When CuZn2AlTe4 (I-42m) is calculated with PBEsol, with the gap widened to HSE06's, the electronic permittivity with the gap widened to HSE06's is 7.6 and the static permittivity with the gap widened to HSE06's is 9.9.